Computed values

| compound | symmetry | system | method | remark | emission bandwidth at 300 K for electron capture by a center of charge 0 [eV] |
|---|---|---|---|---|---|
| BeCN2 | I-42d | Li_Be | r2SCAN with HSE06 band edges | further charges may be stable | 0.67 |